DFT results

1. CuCd2GaSe4 [I-4, #82]: HSE06 unit cell volume 405.8 Å³, number of formula units Z 2
2. ScSnIO6 [P312, #149]: WC (remark: doubtful: it relaxed to a cell whose proportions differ from the given one's by over 8%) cell volume V 113.1 Å³, number of formula units Z 1
3. TlAg2(CN)3 [Cm, #8]: r2SCAN unit cell volume (18 atoms) 361.8 Å³, volume per atom 20.10 Å³
4. fluorite-type stannic oxide [Fm-3m, #225]: SCAN unit-cell volume (Z = 4) 129.2 Å³
5. Zr3Nb2Si3C [P63/mcm, #193]: r2SCAN cell volume V (Z = 2) 289.1 Å³
6. PbSnS2 [P21/m, #11]: r2SCAN+rVV10 unit cell volume 202.7 Å³, number of formula units Z 2
7. ScMoN3 [Ama2]: HSE06 unit cell volume 259.3 Å³, number of atoms in the cell 20, volume per atom 12.96 Å³
8. IrNi3Sn4 [R3m, #160]: PET-OMat-S (machine-learned potential) conventional cell volume (hexagonal axes) 419.8 Å³, number of formula units Z 3, volume per atom 17.49 Å³
9. Mg3InHf4Co6 [Pm, #6]: vdW-DF2 conventional cell volume (14 atoms) 242.7 Å³
10. NaBTiO4 [I-4]: MACE-MPA-0 (machine-learned potential) unit cell volume 183.9 Å³, number of formula units Z 2
11. manganese germanium diphosphide chalcopyrite: r2SCAN+D4 conventional cell volume (Z = 4) 325.1 Å³
12. TiCoSi [P-62m, #189]: PBEsol volume of the conventional unit cell 113.1 Å³, number of atoms in the cell 9
13. TlNbTe2 [P-3m1]: r2SCAN volume of the conventional unit cell 113.1 Å³, number of atoms in the cell 4, volume per atom 28.28 Å³
14. SrMg2As2 [P-3m1, #164]: HSE06 conventional cell volume 125.2 Å³, number of formula units Z 1, volume per atom 25.05 Å³
15. YPdAuIn [F-43m, #216]: r2SCAN unit cell volume (Z = 4) 321.7 Å³
16. KCdSb [P4/nmm, #129]: r2SCAN unit cell volume (Z = 2) 193.0 Å³, volume per atom 32.17 Å³
17. ferroelectric LiTaO3 [R3c]: PBE volume of the unit cell (hexagonal axes) 325.3 Å³, number of atoms in the cell 30
18. NaAgGa2Se4 [I-4, #82]: PBEsol conventional cell volume (16 atoms) 408.6 Å³
19. 1T-nickel ditelluride [P-3m1, #164]: r2SCAN+SOC unit cell volume (3 atoms) 70.38 Å³
20. Sr2TiSnO6 [P4/mmm]: rigid-ion Morse (force field) unit cell volume 127.5 Å³, number of formula units Z 1
21. lead tetraiodide [P-43m, #215]: rev-vdW-DF2 volume of the unit cell 215.3 Å³, number of atoms in the cell 5, volume per atom 43.05 Å³
22. CeAm5N6 [C2/m]: r2SCAN conventional cell volume 379.2 Å³, number of atoms in the cell 24
23. Sc2Ge2S5 [P-3m1]: LDA cell volume (9 atoms) 174.3 Å³
24. Sc3PdNi2 [P4/mmm, #123]: PBEsol cell volume (Z = 1) 95.73 Å³, volume per atom 15.95 Å³